r2SCAN meta-GGA run on anosovite-type Ta3N5, -3% uniaxial deformation along [100] finished: longest N bond length in the first coordination shell = 2.270 angstrom, mean lateral strain ε_lat = 1.103 %
r2SCAN meta-GGA run on orthorhombic ordered NiSn0.5Ge0.5 [Pbcm, No. 57] finished: mean atoms-in-molecules (AIM) basin volume for Ni = 13.0 Å3, mean atoms-in-molecules (AIM) basin volume for Sn = 19.2 Å3, mean atoms-in-molecules (AIM) basin volume for Ge = 15.6 Å3